Within HSE06+D3(BJ), Se2 Ti1 (R3m) (remark: without LO-TO splitting) is found to have an ω_max(Γ) of 342 1/cm.